SnAs$_2$Se$_4$ in Cmcm by r²SCAN => energy above the convex hull 108 meV/atom, E$_{coh}$ 2.87 eV atom⁻¹, density 5.61 g/cm³, formation energy per atom including spin-orbit coupling -0.139 eV atom⁻¹
ScGaO$_3$ in C2/c by r²SCAN => energy above the convex hull 7 meV/atom, E$_{coh}$ 6.04 eV atom⁻¹, density 4.60 g/cm³